DFT (PBEsol) gives Th2SbTe5 in Amm2 a net magnetization of 0.00 μB/atom.

HSE06+D3 gives BeBr2 in Pmc21 a net magnetization of 0.00 μB/atom.

r2SCAN meta-GGA predicts that U2BN in P-3m1 has a net magnetization of 0.00 μB/atom.

r2SCAN+U+rVV10 predicts that Cs2MnAuF8 in P-1 has a net magnetization of 0.00 μB/atom.

r2SCAN+rVV10 gives RbTlBr4 in I41/a a net magnetization of 0.00 μB/atom.

r2SCAN+U+rVV10 predicts that K2CrCl4 in P21/c has a net magnetization of 0.00 μB/atom.

DFT (PBE) gives rubidium telluride in P4/nmm a net magnetization of 0.00 μB/atom.

r2SCAN meta-GGA gives Ca5IrZn4 in P-1 a net magnetization of 0.00 μB/atom.

PBE0 predicts that rubidium aluminum tungstate in P-3m1 has a net magnetization of 0.00 μB/atom.

HSE06 hybrid DFT gives LiAs5O12 in P-31m a net magnetization of 0.00 μB/atom.

r2SCAN meta-GGA gives K2TeI6 in I4/m a net magnetization of 0.00 μB/atom.

r2SCAN meta-GGA gives TlAcThN2 in I4mm a net magnetization of 0.00 μB/atom.

r2SCAN meta-GGA predicts that Ca2Pd2Pt2As3 in I-4m2 has a net magnetization of 0.00 μB/atom.

r2SCAN meta-GGA predicts that Ni2Ta9S6 in P-62m has a net magnetization of 0.00 μB/atom.

r2SCAN meta-GGA gives MgZnNBr in Pnma a net magnetization of 0.00 μB/atom.

r2SCAN meta-GGA predicts that CsInF2 in C2/c has a net magnetization of 0.00 μB/atom.